Formula, Symmetry, Case, Method, Remark, CBM effective mass [mₑ]
C6CoCs2N6Na, Fm-3m, "+3.6% biaxial strain in the (001) plane, other dimensions held", r²SCAN, doubtful, 6.62